First-principles data

1. Cs2AgTaS4 (Fddd): MACE-MPA-0 (machine-learned potential) unit cell volume (Z = 8) 2208 Å³
2. SrCaSeS (P4/mmm): vdW-DF-cx unit-cell volume 105.2 Å³, number of formula units Z 1
3. Sn8S3Se5 (C2/m): DFT (r2SCAN) volume of the unit cell 837.4 Å³, number of formula units Z 2
4. rock-salt KCl (Fm-3m): DFT-PBE cell volume (8 atoms) 259.6 Å³
5. CePd5Al2 (I4/mmm): r²SCAN+rVV10 cell volume 255.8 Å³, number of atoms in the cell 16
6. CrSb3(PO4)6 (R3): r²SCAN+U volume of the conventional unit cell (hexagonal axes) 1325 Å³, number of atoms in the cell 102
7. Zn2CdSb2P4 (P-42m): DFT (r2SCAN) unit cell volume 219.8 Å³, number of atoms in the cell 9, volume per atom 24.43 Å³
8. BaGa2TiO6 (P-31m): DFT (r2SCAN) volume of the unit cell (Z = 1) 144.3 Å³, volume per atom 14.43 Å³
9. Ga2NP (P-4m2): PET-MAD-S 1.6 (machine-learned potential) volume of the conventional unit cell 61.86 Å³, number of formula units Z 1, volume per atom 15.46 Å³
10. RbBr7 (Cm): r²SCAN+rVV10 volume of the unit cell 575.4 Å³, number of formula units Z 2
11. ordered AgZnInSe2.5S0.5 (P1): DFT (r2SCAN) conventional cell volume 306.7 Å³, number of atoms in the cell 12
12. AlPSnS (P3m1): optB88-vdW volume of the conventional unit cell 99.88 Å³, number of atoms in the cell 4, volume per atom 24.97 Å³